Simulation summary

r²SCAN gives the (11-20) surface of NaSc6SiBr12 [R-3] a CO adsorption energy with the functional used in this calculation of -0.70 eV and an adsorbate bond length d(CO) of 1.129 angstrom.